Computed values

[r²SCAN shifted to the HSE06 gap] MnGa₂Se₄ in I4̄2m, tetragonal: static index of refraction (electronic only) = 2.54, optical dielectric constant = 6.44, RI at 589 nm = 2.79, long-wavelength refractive-index anisotropy = 0.048, birefringence Δn at 589 nm = 0.045, direct absorption onset at α = 1 μm⁻¹ = 2.05 eV
[r²SCAN] Zr2V3Rh in R-3m: ⟨V_Bader⟩(Zr) = 15.2 Å3, ⟨V_Bader⟩(V) = 15.0 Å3, ⟨V_Bader⟩(Rh) = 23.5 Å3
[r²SCAN] K2WO4 in Fd-3m: D_calc = 4.384 g/cm3, average nearest-neighbor distance ⟨dNN⟩ = 2.058 Å, lattice parameter a = 9.960 Å, ⟨d⟩ from the K site to its 6 NNs = 2.715 Å [lab value: K2WO4 (monoclinic, C2/m): density = 4.208 g/cm³]
[r²SCAN] Ba5Mg4Zn4 in I4/m: ε1 at 633 nm = -7.7, Im(ε) at 633 nm = 13